First-principles data

ScMoB4 in Immm by DFT (r2SCAN) => N_3d(EF) of Sc in states/(eV·Sc atom) 0.21, N_4d(EF) of Mo in states/(eV·Mo atom) 1.16, N_2p(EF) of B in states/(eV·B atom) 0.11
Ca3ZrTa3N8 in R-3m by DFT (r2SCAN) => N_3d(EF) of Ca in states/(eV·Ca atom) 0.16, N_4d(EF) of Zr in states/(eV·Zr atom) 0.093, N_5d(EF) of Ta in states/(eV·Ta atom) 0.36, N_2p(EF) of N in states/(eV·N atom) 0.057
La4Ru in I41/amd by DFT (r2SCAN) => N_5d(EF) of La in states/(eV·La atom) 1.03, N_4f(EF) of La in states/(eV·La atom) 0.079, N_4d(EF) of Ru in states/(eV·Ru atom) 0.17
SnMnBiO6 in Pc, No. 7 by r2SCAN+U => N_6s(EF) of Bi in states/(eV·Bi atom) 0.001, N_6p(EF) of Bi in states/(eV·Bi atom) 0.001, N_3d(EF) of Mn in states/(eV·Mn atom) 0.040, N_5s(EF) of Sn in states/(eV·Sn atom) 0.00, N_5p(EF) of Sn in states/(eV·Sn atom) 0.001, N_2p(EF) of O in states/(eV·O atom) 0.009
PtCo in I4_1/amd, No. 141 by DFT (r2SCAN) => N_3d(EF) of Co in states/(eV·Co atom) 0.85, N_5d(EF) of Pt in states/(eV·Pt atom) 0.36
1T-silicon ditelluride by r2SCAN+rVV10 => N_3p(EF) of Si in states/(eV·Si atom) 0.043, N_5s(EF) of Te in states/(eV·Te atom) 0.005, N_5p(EF) of Te in states/(eV·Te atom) 0.62
AgPdTe4 in P2/m by r2SCAN+rVV10 => N_4d(EF) of Ag in states/(eV·Ag atom) 0.16, N_4d(EF) of Pd in states/(eV·Pd atom) 0.18, N_5s(EF) of Te in states/(eV·Te atom) 0.024, N_5p(EF) of Te in states/(eV·Te atom) 0.55
Sc3IrGe3 in Cmcm by DFT (r2SCAN) => N_3d(EF) of Sc in states/(eV·Sc atom) 1.01, N_5d(EF) of Ir in states/(eV·Ir atom) 0.61, N_4s(EF) of Ge in states/(eV·Ge atom) 0.034, N_4p(EF) of Ge in states/(eV·Ge atom) 0.18
Sc4Au3Al in R-3m by DFT (r2SCAN) => N_3d(EF) of Sc in states/(eV·Sc atom) 0.75, N_5d(EF) of Au in states/(eV·Au atom) 0.083, N_3p(EF) of Al in states/(eV·Al atom) 0.26
Mn2Hf in P6_3/mmc, No. 194 by DFT (r2SCAN) => N_5d(EF) of Hf in states/(eV·Hf atom) 0.47, N_3d(EF) of Mn in states/(eV·Mn atom) 0.34
Ca4YAg5 in P4/mmm by DFT (r2SCAN) => N_3d(EF) of Ca in states/(eV·Ca atom) 0.83, N_4d(EF) of Y in states/(eV·Y atom) 1.08, N_4d(EF) of Ag in states/(eV·Ag atom) 0.041
PdNi3Ti2HfAs4 in Pm, No. 6 by DFT (r2SCAN) => N_5d(EF) of Hf in states/(eV·Hf atom) 0.15, N_3d(EF) of Ti in states/(eV·Ti atom) 0.34, N_3d(EF) of Ni in states/(eV·Ni atom) 0.14, N_4d(EF) of Pd in states/(eV·Pd atom) 0.073, N_4s(EF) of As in states/(eV·As atom) 0.003, N_4p(EF) of As in states/(eV·As atom) 0.055
MnIrPd6 in Fm-3m by DFT (r2SCAN) => N_3d(EF) of Mn in states/(eV·Mn atom) 0.10, N_5d(EF) of Ir in states/(eV·Ir atom) 1.99, N_4d(EF) of Pd in states/(eV·Pd atom) 0.99
Ca7As3N2 in Cmmm, No. 65 by r2SCAN+rVV10 => N_3d(EF) of Ca in states/(eV·Ca atom) 0.12, N_4s(EF) of As in states/(eV·As atom) 0.025, N_4p(EF) of As in states/(eV·As atom) 0.98, N_2p(EF) of N in states/(eV·N atom) 0.31
PtMo2Ti3 in Cmmm, No. 65 by DFT (r2SCAN) => N_3d(EF) of Ti in states/(eV·Ti atom) 0.63, N_4d(EF) of Mo in states/(eV·Mo atom) 0.79, N_5d(EF) of Pt in states/(eV·Pt atom) 0.23
AgY5 in P4/mmm, No. 123 by DFT (r2SCAN) => N_4d(EF) of Y in states/(eV·Y atom) 0.93, N_4d(EF) of Ag in states/(eV·Ag atom) 0.053
HgSbAs in R3m by r2SCAN+rVV10 => N_5d(EF) of Hg in states/(eV·Hg atom) 0.002, N_5s(EF) of Sb in states/(eV·Sb atom) 0.025, N_5p(EF) of Sb in states/(eV·Sb atom) 0.18, N_4s(EF) of As in states/(eV·As atom) 0.022, N_4p(EF) of As in states/(eV·As atom) 0.20
Zn3V2Ti4C3 in C2/c, No. 15 by DFT (r2SCAN) => N_3d(EF) of Ti in states/(eV·Ti atom) 0.73, N_3d(EF) of V in states/(eV·V atom) 0.79, N_3d(EF) of Zn in states/(eV·Zn atom) 0.016, N_2p(EF) of C in states/(eV·C atom) 0.056
Gd2CI in P6_3/mmc, No. 194 by DFT (r2SCAN) => N_5d(EF) of Gd in states/(eV·Gd atom) 0.46, N_4f(EF) of Gd in states/(eV·Gd atom) 0.012, N_2p(EF) of C in states/(eV·C atom) 0.026, N_5p(EF) of I in states/(eV·I atom) 0.012
RhMo2Nb3 in P4/mmm, No. 123 by DFT (r2SCAN) => N_4d(EF) of Nb in states/(eV·Nb atom) 0.43, N_4d(EF) of Mo in states/(eV·Mo atom) 0.56, N_4d(EF) of Rh in states/(eV·Rh atom) 0.51
RuNbAs in Pnma, No. 62 by DFT (r2SCAN) => N_4d(EF) of Nb in states/(eV·Nb atom) 0.39, N_4d(EF) of Ru in states/(eV·Ru atom) 0.27, N_4s(EF) of As in states/(eV·As atom) 0.006, N_4p(EF) of As in states/(eV·As atom) 0.032
IrSr2Si in Amm2, No. 38 by DFT (r2SCAN) => N_4d(EF) of Sr in states/(eV·Sr atom) 0.31, N_5d(EF) of Ir in states/(eV·Ir atom) 0.41, N_3p(EF) of Si in states/(eV·Si atom) 0.43
NiFe4Ti5 in P4/mmm, No. 123 by DFT (r2SCAN) => N_3d(EF) of Ti in states/(eV·Ti atom) 0.39, N_3d(EF) of Fe in states/(eV·Fe atom) 0.38, N_3d(EF) of Ni in states/(eV·Ni atom) 0.47
ErCoC in P42/mmc by DFT (r2SCAN) => N_5d(EF) of Er in states/(eV·Er atom) 0.088, N_3d(EF) of Co in states/(eV·Co atom) 0.59, N_2p(EF) of C in states/(eV·C atom) 0.092
Ag5Au6Ge in Immm by DFT (r2SCAN) => N_4d(EF) of Ag in states/(eV·Ag atom) 0.050, N_5d(EF) of Au in states/(eV·Au atom) 0.096, N_4s(EF) of Ge in states/(eV·Ge atom) 0.088, N_4p(EF) of Ge in states/(eV·Ge atom) 0.69
Nb2RuPd6 in C2/m by DFT (r2SCAN) => N_4d(EF) of Nb in states/(eV·Nb atom) 0.99, N_4d(EF) of Ru in states/(eV·Ru atom) 1.18, N_4d(EF) of Pd in states/(eV·Pd atom) 0.39
YCo6Sn6 in P6/mmm by DFT (r2SCAN) => N_4d(EF) of Y in states/(eV·Y atom) 0.63, N_3d(EF) of Co in states/(eV·Co atom) 0.91, N_5s(EF) of Sn in states/(eV·Sn atom) 0.048, N_5p(EF) of Sn in states/(eV·Sn atom) 0.19
In3AgLa in C2/m, No. 12 by DFT (r2SCAN) => N_5d(EF) of La in states/(eV·La atom) 0.68, N_4f(EF) of La in states/(eV·La atom) 0.094, N_4d(EF) of Ag in states/(eV·Ag atom) 0.044, N_5s(EF) of In in states/(eV·In atom) 0.052, N_5p(EF) of In in states/(eV·In atom) 0.29
NiNb3 in Cmmm, No. 65 by DFT (r2SCAN) => N_4d(EF) of Nb in states/(eV·Nb atom) 0.78, N_3d(EF) of Ni in states/(eV·Ni atom) 0.46
Fe4CoB2P in I4/mcm by DFT (r2SCAN) => N_3d(EF) of Fe in states/(eV·Fe atom) 1.02, N_3d(EF) of Co in states/(eV·Co atom) 1.37, N_2p(EF) of B in states/(eV·B atom) 0.18, N_3p(EF) of P in states/(eV·P atom) 0.17
LaPtAlSi2 in I4mm by DFT (r2SCAN) => N_5d(EF) of La in states/(eV·La atom) 0.30, N_4f(EF) of La in states/(eV·La atom) 0.12, N_5d(EF) of Pt in states/(eV·Pt atom) 0.20, N_3p(EF) of Al in states/(eV·Al atom) 0.28, N_3p(EF) of Si in states/(eV·Si atom) 0.25
KPtP2O8 in P-3, No. 147 by DFT (r2SCAN) => N_5d(EF) of Pt in states/(eV·Pt atom) 0.66, N_3p(EF) of P in states/(eV·P atom) 0.005, N_2p(EF) of O in states/(eV·O atom) 0.28